Calculated properties

| Formula | Space group | Case | Functional | Remark | Result | expt. |
|---|---|---|---|---|---|---|
| BaRh3Ga2 | P6/mmm, #191 | (21-31) surface | r2SCAN meta-GGA | - | work function 3.5 eV | - |
| Rh2Al5 | P63/mmc, #194 | point defect Zn_Rh (12-fold site), 1 out of 8 | WC | doubtful: it includes the strain energy of another functional's geometry | substitution energy 3.2 eV | - |
| SrAu2Al3 | P6/mmm, #191 | - | SevenNet-l3i5 (machine-learned potential) | - | lowest optical phonon at the zone centre (negative if imaginary) 57.51 cm⁻¹ | - |
| C2N4O4S3 | C2/c | - | r²SCAN+D3(BJ) | - | mean electron mass 3.04 m_e | - |
| MnNi5Ga6 | Immm, #71 | - | HSE06 hybrid DFT | not the ground state; doubtful: it relaxed to a cell whose proportions differ from the given one's by over 8% | volume 13 Å³/atom | - |
| ordered Rb1.5Na0.5ThS3 | C2/m, #12 | - | r²SCAN+rVV10 | - | energy of formation -2.0 eV/atom | - |
| Ba2GaSbN | P21/m, #11 | - | r²SCAN+rVV10 | - | electrons per atom (filled shells, Ba 5p) 5.9; band centre from the Fermi level (filled shells, Ba 5p) -13.71 eV; electrons per atom (filled shells, Ga 4s) 1.2; band centre from the Fermi level (filled shells, Ga 4s) -7.22 eV; electrons per atom (filled shells, Ga 4p) 1.9; band centre from the Fermi level (filled shells, Ga 4p) -3.25 eV | - |
| Cd2As2PI | C2/c | - | r²SCAN+rVV10 | - | nearest neighbours (As–P) 2.32 Å; nearest neighbours (Cd–P) 2.57 Å; nearest neighbours (Cd–I) 3.02 Å | - |
| Ta6PtAg | Pm-3, #200 | - | mBEEF | - | volume 17 Å³/atom | - |
| NiZnGa | Pmmm, #47 | - | DFT (PBEsol) | - | volume 15 Å³/atom | - |
| Pd3TeSSe4 | P3m1, #156 | - | r2SCAN meta-GGA | - | density of states within about 0.2 eV of the Fermi level 0.414 states/eV per atom | - |
| TlV4O8 | Cm, #8 | - | r²SCAN+U | - | effective density of valence states at 300 K 5.7e+20 per cm³; distance to the next valence band of its spin 0.07 eV; distance to the valence top of the other spin 1.67 eV | - |
| Heusler Au2ZrIn | Fm-3m, #225 | - | r2SCAN meta-GGA | - | highest phonon frequency 177 cm-1; mean phonon frequency 95 cm-1; Debye temperature of the mean phonon frequency 183 K; widest phonon gap 10 cm-1; zero point energy 17.7 meV/atom; isochoric specific heat at 298 K 0.163 J/(g K) | - |
| Ti3MnFe4 | P4/mmm, #123 | - | r2SCAN meta-GGA | - | permittivity at 633 nm (ε1) 3.1; permittivity at 633 nm (ε2) 18 | - |
| CrSnO2 | P63/mmc | - | r²SCAN+U | - | mean phonon frequency (Cr) 307 cm-1; mean phonon frequency (Sn) 113 cm-1; mean phonon frequency (O) 434 cm-1 | - |
| Sc5TaC4 | C2/m, #12 | (001) surface, a half layer of Sc termination above Sc and C | r2SCAN meta-GGA | - | surface energy 1.6 J/m2 | - |
| HfGeO4 | I41/amd, #141 | - | DFT-LDA | - | hole mass (harmonic mean over directions) 2.252 m_e; shear modulus (Hill average) 93.34 GPa; Young's modulus (Hill average) 247.2 GPa; elastic constant C11 409.5 GPa; elastic constant C12 93.21 GPa | - |
| Cu4Au5Ga2 | C2/m, #12 | - | r2SCAN meta-GGA | - | states at Fermi level with spin-orbit coupling 0.28 per eV per atom | - |
| indium(101)/lead fluoride (111) stack | - | - | r²SCAN+rVV10 | - | spacing 2.57 Å | - |
| CaAgAu2 | Pmmn, #59 | - | r2SCAN meta-GGA | - | plasma frequency 5.58 eV; rms Fermi velocity 9.01 ×10⁵ m/s; resistivity times mean free path 14.9 ×10⁻¹⁶ Ω m²; lowest plasma frequency 5.21 eV; highest plasma frequency 6.05 eV; resistivity times mean free path along best axis 13.2 ×10⁻¹⁶ Ω m² | - |
| tetragonal spinel Mn2TiO4 | - | - | r²SCAN+U | - | energy of formation -2.6 eV/atom | formation enthalpy -1750 kJ/mol (tetragonal, 298 K) |
| Mg2Pd5Ag | I4/mmm, #139 | - | r2SCAN meta-GGA | - | plasma frequency 5.21 eV; rms Fermi velocity 4.76 ×10⁵ m/s; resistivity times mean free path 10.4 ×10⁻¹⁶ Ω m²; lowest plasma frequency 5.20 eV; highest plasma frequency 5.22 eV; resistivity times mean free path along best axis 10.1 ×10⁻¹⁶ Ω m² | - |
| Ca2Mn3As2O2 | I-4m2 | - | DFT (PBEsol) | - | lowest optical phonon at the zone centre (negative if imaginary) 98.81 cm⁻¹ | - |
| CeIrSb | Pnma, #62 | - | r2SCAN meta-GGA | - | energy of formation -1.0 eV/atom | - |